Formula & Symmetry & Case & Functional & Remark & Result & measured \\
\hline
HfTi$_2$S$_6$ & No. 162 & - & r2SCAN+rVV10 shifted to the HSE06 gap & - & long-wavelength limit of the optical refractive index n$_∞$ 3.33; high-frequency dielectric constant 11.1; index of refraction at 589 nm 3.97; birefringence in the long-wavelength limit 0.618; 589 nm birefringence 0.635; direct-transition absorption onset at α = 1 × 10⁴ cm⁻¹ 1.60 eV & - \\
Pt(SO$_4$)$_2$ & No. 12 & - & r2SCAN+rVV10 & - & mass-specific isochoric heat capacity at 298 K 0.442 J/g·K & - \\
Zr$_3$Co$_8$Ni & No. 160 & - & r2SCAN & - & worst-axis ρ$_{0λ}$ 26.9 ×10⁻¹⁶ Ω m²; transport spin polarisation 66 % & - \\
bromellite (BeO) & - & [0001], [1$\bar{1}$00] shear strain component = +1.8% & r2SCAN & - & lowest ω$_{opt}$(Γ) (< 0 if imaginary) 338.0 cm⁻¹; lattice thermal conductivity (κ$_{xx}$ + κ$_{yy}$ + κ$_{zz}$)/3 at 300 K 347.6 W/mK; lattice thermal conductivity κ$_⊥$ (normal to c) at 300 K 350.9 W/mK; κ$_L$ along the c axis at 300 K 341.2 W/mK; isotropic average of the lattice thermal conductivity tensor at 300 K in the absence of isotopic disorder 355.6 W/mK & unstrained BeO (P63mc): thermal conductivity 2.5 W/(cm K), or 250 W/(m K) (approximate), thermal conductivity 209 W/(m K) (311 K); unstrained BeO (bromellite, P63mc): thermal conductivity 370 W/(m K) (in the basal plane) \\
Ba$_{10}$Bi$_4$O$_3$ & No. 139 & - & r2SCAN+rVV10 & - & electronic density of states at the Fermi level N(E$_F$) 0.44 per eV per atom & - \\
Ge$_2$S$_3$Br$_2$ & No. 2 & - & r2SCAN+rVV10 & - & E_above_hull 0.0 meV/atom; E$_{coh}$ 3.40 eV atom⁻¹; ρ 3.45 g/cm3 & density 3.36 g/cm³ (triclinic, calculated from X-ray cell) \\
(11$\bar{3}$) SrAu$_2$Al$_3$ surface & No. 12 & Au termination above Al & r2SCAN & - & isotropic surface stress f (tensile positive) 1.1 N/m & - \\
Cu$_3$Co$_3$Te$_2$O$_{12}$ & No. 199 & - & HSE06 & - & calculated lowest direct bandgap 2.86 eV; calculated E$_g$ (with SOC) 2.59 eV & - \\
Zr$_4$CSe$_5$ & No. 12 & - & r2SCAN & - & bulk modulus B$_0$ 69 GPa & - \\
TaNb$_2$Si$_2$ & No. 127 & - & SOGGA11 & - & ΔH$_f$ -0.57 eV atom⁻¹ & - \\
Ba3Ag2Ge2 & C2/m & - & r2SCAN & - & nearest-neighbour Ge–Ge distance 2.57 angstrom; nearest-neighbour Ag–Ge distance 2.74 angstrom; nearest-neighbour Ba–Ag distance 3.37 angstrom & - \\
rhombohedral Al$_4$C$_3$ & - & - & r2SCAN & - & ε$_∞$ (polaron model input) 7.24; zero-frequency permittivity ε(0) used in polaron modelling 15.9; average LO phonon energy 86 meV & - \\
largely disordered Al$_3$Pb on top of HfO$_2$ & - & - & r2SCAN with HSE06 band edges & a learned potential made the glass; doubtful & p-type Schottky barrier height 4.34 eV & - \\
Y$_3$AmGe$_3$ & No. 161 & - & r2SCAN & - & volume per atom 25.1 Å³/atom & - \\
LaPd$_2$SnSb & No. 129 & - & r2SCAN & - & 5d-projected local density of states at the Fermi level per eV per lanthanum atom 0.46; 4f-projected local density of states at the Fermi level per eV per lanthanum atom 0.10; 4d-projected local density of states at the Fermi level per eV per palladium atom 0.21; 5s-projected local density of states at the Fermi level per eV per tin atom 0.068; 5p-projected local density of states at the Fermi level per eV per tin atom 0.28; 5s-projected local density of states at the Fermi level per eV per antimony atom 0.026 & - \\
Tl2CrO4 & C2/m & - & r2SCAN & - & mean Bader charge on thallium atoms 0.84 e; mean Bader charge on chromium atoms 2.15 e; mean Bader charge on oxygen atoms -0.96 e & - \\